* Pt in No. 225, single titanium impurity atom: r2SCAN (remark: it replaces Pt) heat of solution from its element -4.14 eV, heat of solution at saturation 0.25 eV, change of volume -0.8 Å³ per solute atom, strongest binding with a neighbouring vacancy -0.14 eV
* Nb5N6 in P63/mcm, dilute Cu solute: r2SCAN (remark: it replaces Nb; with a chemical potential of -1.92 eV for the replaced atom) heat of solution from its element 0.66 eV
* Fe$_2$NZr$_4$ in No. 227, single aluminum impurity atom: r2SCAN (remark: it replaces Fe; with a chemical potential of -0.3 eV for the replaced atom) heat of solution from its element -1.12 eV
* MoN in P63/mmc, dilute O solute on N's site: r2SCAN (remark: with a chemical potential of -1.09 eV for the replaced atom) heat of solution from its element -1.69 eV
* Sn$_3$Y$_5$ in No. 193, single aluminum impurity atom: r2SCAN (remark: it replaces Sn; with a chemical potential of -2.31 eV for the replaced atom) heat of solution from its element -1.04 eV
* epsilon-Fe2N-type CW$_2$, dilute W-site Sc (Sc$_{W}$): r2SCAN (remark: with a chemical potential of 0.0 eV for the replaced atom) heat of solution from its element -1.62 eV